N2 Pu2 Rh1 (I4/mmm) was studied in HSE06 hybrid DFT, where its calculated Eg equals 0.00 eV.
Within r2SCAN meta-GGA, Ca1 In1 Ir1 O6 (P3̄1c) is found to have an O 2p orbital occupancy per atom of 4.9 and an occupied O 2p band center relative to the Fermi level of -2.76 eV.
Within r2SCAN meta-GGA, B5 H2 K1 O9 (P2₁/c) is found to have a hydrostatic pressure coefficient of the energy gap of 107 meV/GPa, a calculated derivative of the band gap with respect to ln V of -3.83 eV, a calculated volume deformation potential of the minimum direct band gap of -4.37 eV and a hydrostatic bulk modulus of 35.8 GPa.
A nearest-neighbor Cl(O)–Si(Zn) pair in wurtzite ZnO was studied in PBE0, where its E_bind (energy released on pairing) for (Cl(O)-Si(Zn)) (q = +3) from Cl(O) (q = +1) + Si(Zn) (q = +2) equals -1.38 eV.
Within r2SCAN meta-GGA, F7 K2 Pa1 (C2/c) is found to have a F a-axis RMS displacement at 298 K of 0.136 angstrom, a square root of the b-axis mean-square displacement of F at 298 K of 0.139 angstrom and a u_rms,∥c(F, 298 K) of 0.151 angstrom.
Within r2SCAN meta-GGA, Al1 Co1 In2 O6 (Amm2) (remark: the magnetic order is undecided) is found to have a net magnetic moment μ of 0.00 μB per atom.
LaNi3Ir2 (Cmmm) was studied in r2SCAN meta-GGA, where its imaginary part of the interband dielectric function at 0.5 eV equals 103, its imaginary part of the interband dielectric function at 0.75 eV equals 65, its imaginary part of the interband dielectric function at 1 eV equals 59, its imaginary part of the interband dielectric function at 1.25 eV equals 48, its imaginary part of the interband dielectric function at 1.5 eV equals 36 and its imaginary part of the interband dielectric function at 2 eV equals 29.
Within r2SCAN meta-GGA, CaScPt2Ga (I-4m2) is found to have an enthalpy of formation of -1.07 eV per atom.
Cu2 Gd1 La3 O8 (P4mm) was studied in r2SCAN shifted to the HSE06 gap, where its long-wavelength index of refraction equals 2.27, its high-frequency dielectric constant ε∞ equals 5.14, its 589 nm refractive index equals 2.45, its long-wavelength Δn equals 0.416, its optical birefringence at 589 nm equals 0.627 and its direct absorption onset at α = 1 μm⁻¹ equals 3.03 eV.
Within HSE06 hybrid DFT, Sn on Si's site in amorphous Si2N2O (mean over sites) (remark: this method failed its lab check in oxides; a learned potential made the glass; the carrier often lies away from the defect) is found to have a transition level ε(1+/0) measured from the VBM of 0.43 eV and a transition level ε(1+/0) measured down from the CBM of 4.25 eV.
Mn1 Ni4 Pt1 (Cmmm) (-1.5% [100] uniaxial strain) was studied in r2SCAN meta-GGA, where its net magnetic moment μ equals 1.16 μB per atom.
Within r2SCAN shifted to the HSE06 gap, Ag1 As1 Pb1 S3 (P2₁/c) is found to have a refractive index (589 nm, 22° from c) of 3.17, a b-axis refractive index at 589 nm of 3.30 and a refractive index at 589 nm in a direction 22° from the a axis of 3.42.
S2 Se2 Sn5 Te1 (R3m) ((101̄0)-plane biaxial strain: -1.2%) was studied in DFT (PBEsol), where its lowest zone-center optical phonon frequency (negative if imaginary) equals 19.96 1/cm.
The Li(Sr) defect in O4 Sr1 W1 (P4/nbm) was studied in r2SCAN with HSE06 band edges, where its transition level ε(0/1-) measured from the VBM equals 1.49 eV and its transition level ε(0/1-) measured down from the CBM equals 3.85 eV.
Within r2SCAN meta-GGA, Rh5 Sr2 Zn5 (Pmmm) is found to have a width of the hyperbolic region of 0.00 eV and an average interband contribution to Im(ε) in the 800–2500 nm range of 42.
As3 Mn1 Sr3 (Pnma) was studied in r2SCAN+rVV10, where its enthalpy of formation equals -1.16 eV per atom.